{"compound": "BF7S", "space_group": "P213", "system": "element: S", "method": "the Bethe-Salpeter equation for an X-ray absorption spectrum (on r²SCAN's bands)", "X-ray absorption cross section at the first maximum of the sulfur K edge from the Bethe–Salpeter equation [Mb]": 1.49}